Computed values

With r²SCAN+rVV10, we obtain for triclinic C5H11Cl3GaN (space group #2) a bulk modulus divided by modulus of rigidity of 2.39, a longitudinal sound velocity of 2.95 km/s, a transverse acoustic velocity of 1.53 km/s, an average speed of sound of 1.71 km/s, a T_Debye of 225 K and a minimum lattice contribution to the thermal conductivity of 0.65 W m-1 K-1.